DFT results

At the LAK level, zinc-blende gallium(III) antimonide shows a volume of the conventional unit cell (8 atoms) of 245.0 Å³.

According to r²SCAN+U, monoclinic PdCoO4 (P2/c) has a unit-cell volume of 113.0 Å³, a number of formula units Z of 2 and a volume per atom of 9.420 Å³.

According to PET-OMat-S (machine-learned potential), monoclinic Ta2SnNiO8 (C2/m) has a cell volume V (Z = 2) of 340.4 Å³.

At the r²SCAN+D3(BJ)-ATM level, Mg7ZnSeTe7 (Pmm2) shows a unit cell volume of 506.5 Å³ and a number of formula units Z of 1.

At the PBE+D4 level, Cd4Zn2SeSTe4 (C2) shows a unit cell volume (Z = 2) of 718.1 Å³.

According to r²SCAN+rVV10, monoclinic NbCuCl6 (Cm) has a unit-cell volume of 380.0 Å³, a number of formula units Z of 2 and a volume per atom of 23.75 Å³.

At the DFT-PBEsol level, monoclinic InHg2AgSe2S2 (Cm) shows a volume of the unit cell of 842.6 Å³, a number of atoms in the cell of 32 and a volume per atom of 26.33 Å³.

According to DFT-r2SCAN, BiNbO4 (P-1) has a conventional cell volume of 330.2 Å³ and a number of atoms in the cell of 24.